Calculated properties

* As1 Li2 Na1 in Fm-3m, cubic: AM05 electron effective mass 0.29 m₀
* Ca1 O6 Pb2 Ti1 in P4mm, tetragonal, using the BaTiPb<sub>2</sub>O<sub>6</sub> cell parameters: PBEsol electron effective mass 0.33 m₀
* TlYHgS3 in Cmcm: r²SCAN+rVV10 electron effective mass 0.52 m₀
* F6 K1 Rb3 Tl2 in C2/m, monoclinic: r2SCAN electron effective mass 0.62 m₀
* Cl6 Mn1 Na1 Tl3 in R-3c, rhombohedral: r²SCAN+U+rVV10 electron effective mass 1.10 m₀
* Fe1 La2 N3 in C2/c, monoclinic: r2SCAN electron effective mass 0.66 m₀
* Hg3 Pb2 S2 Te3 in Cm, monoclinic, using the Cd<sub>2</sub>Hg<sub>3</sub>S<sub>2</sub>Te<sub>3</sub> cell parameters: PBEsol (remark: doubtful: the gap is so narrow that the bands may be inverted) electron effective mass 0.17 m₀
* Ca3 S2 Sr1 Te2 in Cmmm, orthorhombic: r2SCAN electron effective mass 0.36 m₀
* Mg2 N4 Si1 Sn1 in Ama2, orthorhombic: PBEsol electron effective mass 0.21 m₀
* C2 N2 Te3 in Pnma, orthorhombic, +1.2% biaxial strain parallel to (100): rev-vdW-DF2 electron effective mass 0.61 m₀
* C<sub>20</sub>H<sub>16</sub>Br<sub>2</sub> in P-1, triclinic, pressurized to 1.5 GPa: vdW-DF2 electron effective mass 1.59 m₀
* Al1 As1 In3 P3 in P3m1, trigonal, -1.5% biaxial strain parallel to (0001): PBEsol electron effective mass 0.07 m₀
* Ag2 Hf1 Te3 in P2<sub>1</sub>/m, monoclinic: r²SCAN+rVV10 electron effective mass 0.47 m₀
* KMg2GaO4 in I-42m: HSE06 electron effective mass 0.36 m₀
* B3 La1 O10 Sr4 in Cm, monoclinic: r2SCAN electron effective mass 0.61 m₀
* Au2 Cu1 P1 S4 in P1, triclinic: r2SCAN electron effective mass 0.41 m₀
* Am1 Cl4 Cs2 in I4/mmm, tetragonal: r²SCAN+rVV10 electron effective mass 0.50 m₀
* Ba1 Cs1 P1 in P4/nmm, tetragonal: r2SCAN electron effective mass 0.31 m₀
* Mg1 O48 P12 V8 in P1, triclinic: r²SCAN+U electron effective mass 24.00 m₀
* chalcopyrite MgSiP2 in I-42d: HSE06 electron effective mass 0.34 m₀
* Au1 C4 Cu1 Rb2 in P4/mmm, tetragonal, superlattice period 1 + 1: r²SCAN+D3(BJ) electron effective mass 0.44 m₀
* Al2 As1 Cu1 S2 in I-4m2, tetragonal: N12 electron effective mass 0.34 m₀
* Cd1 P2 in Pna2<sub>1</sub>, orthorhombic: r2SCAN electron effective mass 0.51 m₀
* As1 P1 S6 Ti1 in R3, rhombohedral: MN15-L electron effective mass 2.01 m₀
* Cs1 K1 S2 Se1 Si1 in C2/m, monoclinic: r²SCAN+rVV10 electron effective mass 1.10 m₀
* calcite-type MnCO₃, -1% uniaxial deformation along [0001]: LDA electron effective mass 1.54 m₀
* Ag2 Ge1 Mn2 S6 in C2/m, monoclinic: r2SCAN electron effective mass 0.76 m₀
* Cu3 Er1 Fe4 O12 in Im-3, cubic: r²SCAN+U electron effective mass 13.00 m₀
* Br5 Cl1 Cs2 Zr1 in Cm, monoclinic: WC (remark: doubtful) electron effective mass 1.93 m₀
* W3Se2Te4 in P3m1, +0.8% uniaxial strain along [1-100]: SCAN electron effective mass 0.40 m₀
* Ca<sub>4</sub>CmO(BO<sub>3</sub>)<sub>3</sub> in Cm, monoclinic: r2SCAN electron effective mass 2.90 m₀
* Cd1 Pb1 Se3 Zn1 in P3m1, trigonal: PBEsol electron effective mass 0.52 m₀